Calculations on AlCo<sub>2</sub>Nb<sub>2</sub>Sb (I-42d) with r²SCAN yield a dimensionless Fröhlich hole–phonon coupling constant of 0.233, a hole polaron stabilization energy of 9.4 meV, a polaron effective mass m<sub>p</sub>* (holes) of 0.62 m_0 and an averaged LO-phonon energy E<sub>LO</sub> of 40 meV. With r²SCAN+rVV10 and r²SCAN, we obtain for ordered BaSe<sub>0.2</sub>S<sub>0.8</sub> (Immm) a dimensionless Fröhlich hole–phonon coupling constant of 3.01, a hole polaron stabilization energy of 93 meV and an averaged LO-phonon energy E<sub>LO</sub> of 30 meV. With r²SCAN+rVV10 and r²SCAN, we obtain for molybdenum(IV) telluride (MoTe<sub>2</sub>) (P-6m2) a dimensionless Fröhlich hole–phonon coupling constant of 0.106, a hole polaron stabilization energy of 3.3 meV, a polaron effective mass m<sub>p</sub>* (holes) of 0.91 m_0 and an averaged LO-phonon energy E<sub>LO</sub> of 31 meV. With r²SCAN, we obtain for Y3BO6 (Cmc21) a dimensionless Fröhlich hole–phonon coupling constant of 4.18, a hole polaron stabilization energy of 318 meV and an averaged LO-phonon energy E<sub>LO</sub> of 72 meV.